Computed values

Hf2N2S in Immm was studied in derived from AMSET without the carriers' screening of phonons (r2SCAN's bands fitted to HSE06's, with spin-orbit coupling), and from the phonons' Boltzmann equation (r2SCAN), where its ZT_max (p-type, T = 600 K, κ$_{ph}$ scaled from 300 K) equals 0.0449. Within derived from AMSET without the carriers' screening of phonons (r2SCAN's bands fitted to HSE06's, with spin-orbit coupling), and from the phonons' Boltzmann equation (r2SCAN+U), AgCu3O2 in Cmce (temperature: 300) is found to have a ZT_max (p-type, T = 600 K, κ$_{ph}$ scaled from 300 K) of 0.35.